[r2SCAN+U] CuRu2O6 in P4_2/mnm, no. 136: Ru quadrupolar coupling constant CQ (absolute value) = 84.7 MHz, highest NQR transition frequency for Ru = 24.1 MHz
[r²SCAN] KGeNbO5 in C2/c, no. 15: Ge quadrupolar coupling constant CQ (absolute value) = 8.55 MHz, highest NQR transition frequency for Ge = 1.35 MHz, niobium electric field gradient (Vzz) = -10.9 ×10²¹ V/m², quadrupole asymmetry parameter for niobium = 0.96, Nb quadrupolar coupling constant CQ (absolute value) = 84.2 MHz, highest NQR transition frequency for Nb = 12.9 MHz